DFT results

Rb2KMg2H7 (I4/mmm, #139) by r2SCAN meta-GGA => effective mass of conduction electrons within the a–b plane 0.60 mₑ, c-axis electron effective mass 3.4 mₑ
Ca3Hf3MoN8 (R-3m, #166) by r2SCAN meta-GGA => effective mass of conduction electrons within the a–b plane 0.39 mₑ, c-axis electron effective mass 0.50 mₑ
KIn2TaCl8 (P-1, #2) by r²SCAN+rVV10 => conduction-band effective mass at 3° to the b direction 1.9 mₑ, electron effective mass along a direction 19° from [1−11] 10 mₑ, CB effective mass me* at 23° from the a* direction 13 mₑ
LiB(OH)4 (Pbca, #61) by r2SCAN meta-GGA => electron effective mass along b 0.57 mₑ, electron effective mass along [100] 0.57 mₑ, c-axis electron effective mass 0.61 mₑ